DFT results

When NbNi$_3$ (P6$_3$/mmc) is calculated with HSEsol, the unit cell volume (Z = 2) is 92.87 Å³.
We ran DFT (PBE) on Al$_4$NiSbTi$_{10}$ (I422) and found that its conventional cell volume is 538.6 Å³ and its number of formula units Z is 2.
When BeGe$_2$HgP$_4$ (C2) is calculated with DFT (PBEsol), the conventional cell volume (Z = 2) is 313.1 Å³.
We ran DFT (PBE) on F$_8$Mg$_3$Zn (Pmmm) and found that its cell volume is 138.9 Å³ and its number of formula units Z is 1.
When Al$_4$Au$_4$Pd$_3$ (Immm) is calculated with r2SCAN meta-GGA, the unit cell volume is 349.4 Å³ and the number of atoms in the cell is 22.
We ran DFT (PBEsol) on Au$_4$Ca$_3$Nb (P4/mmm) and found that its cell volume (8 atoms) is 169.3 Å³.
We ran r2SCANh on AuHf$_2$ (I4/mmm) and found that its conventional cell volume (Z = 2) is 121.8 Å³.
When HfTi3Co2Au2 (Cm) is calculated with MACE-MPA-0 (machine-learned potential), the unit-cell volume is 513.1 Å³ and the number of formula units Z is 4.
We ran HSE06 hybrid DFT on O$_6$P$_2$Ra (P$\bar{3}$1m) and found that its unit-cell volume (Z = 1) is 108.6 Å³.
When V2GaC (R3m) is calculated with DFT (PBEsol), the unit-cell volume (hexagonal axes, 12 atoms) is 139.9 Å³.
We ran r2SCAN meta-GGA on ScTi2TaC4 (R-3m) and found that its unit cell volume (hexagonal axes) is 263.5 Å³, its number of formula units Z is 3 and its volume per atom is 10.98 Å³.
We ran r2SCAN meta-GGA on Ge$_3$NiPd$_2$Ti$_3$ (Amm2) and found that its unit cell volume is 268.7 Å³ and its number of formula units Z is 2.
When O$_9$Re$_2$V (P4/ncc) is calculated with r2SCAN+rVV10, the unit cell volume is 625.9 Å³ and the number of formula units Z is 4.
When GdSbO2Br2 (P4mm) is calculated with r2SCAN+rVV10, the unit cell volume is 117.5 Å³ and the number of formula units Z is 1.
When Mn6SSeTe4 (P3m1) is calculated with MACE-MPA-0 (machine-learned potential), the unit cell volume is 361.9 Å³ and the number of formula units Z is 1.
When BaP$_2$Ti$_2$ (I4/mmm) is calculated with AM05, the cell volume is 213.3 Å³ and the number of formula units Z is 2.
We ran r2SCAN meta-GGA on CuNi$_2$Pt (P4/mmm) and found that its cell volume (Z = 1) is 48.29 Å³.
We ran optB86b-vdW on AuPSi (P6$_3$mc) and found that its unit-cell volume is 121.9 Å³ and its number of atoms in the cell is 6.
We ran r2SCAN meta-GGA on AgSbO3 (Fd-3m) and found that its cell volume is 1083 Å³, its number of formula units Z is 16 and its volume per atom is 13.54 Å³.
When RhSc$_2$Sn$_6$ (Cmmm) is calculated with r2SCAN meta-GGA, the unit cell volume (Z = 2) is 412.6 Å³ and the volume per atom is 22.92 Å³.
We ran SevenNet-l3i5 (machine-learned potential) on Nb4CoRh3 (Fmm2) and found that its cell volume V is 504.1 Å³ and its number of atoms in the cell is 32.
When Pt$_3$V (P2$_1$/m) is calculated with MEAM (force field), the unit cell volume (Z = 4) is 232.2 Å³.
We ran r2SCAN meta-GGA on CsAg2As (I41/amd) and found that its unit cell volume is 558.6 Å³ and its number of formula units Z is 4.
We ran r2SCAN meta-GGA on C$_2$Tc$_3$ (P$\bar{6}$m2) and found that its volume of the conventional unit cell (Z = 2) is 106.7 Å³.
When La$_5$O$_9$Sc (Cm) is calculated with DFT (PBEsol), the cell volume V (Z = 2) is 465.0 Å³ and the volume per atom is 15.50 Å³.
We ran HSE06 hybrid DFT on wolframite InTaO4 (P2/c) and found that its volume of the unit cell (Z = 2) is 144.7 Å³ and its volume per atom is 12.06 Å³.
We ran PET-OMat-S (machine-learned potential) on CoNiCu2 (Pmm2) and found that its cell volume V (4 atoms) is 45.14 Å³ and its volume per atom is 11.28 Å³.
We ran r2SCAN+SOC on ScZr$_3$ (P4/mmm) and found that its unit-cell volume (4 atoms) is 94.61 Å³.
We ran DFT-LDA on Sn5GeSi4 (Imm2) and found that its volume of the conventional unit cell (20 atoms) is 527.8 Å³.
When C$_6$Si$_5$Ti (P3m1) is calculated with PET-OMat-S (machine-learned potential), the conventional cell volume (12 atoms) is 131.5 Å³ and the volume per atom is 10.96 Å³.
When BS (C2/m) is calculated with HSE06+D3, the cell volume V is 325.0 Å³ and the number of formula units Z is 12.
We ran PET-OMat-S (machine-learned potential) on MnTe (P6$_3$/mmc) (remark: not the ground state) and found that its unit cell volume is 93.02 Å³, its number of formula units Z is 2 and its volume per atom is 23.25 Å³.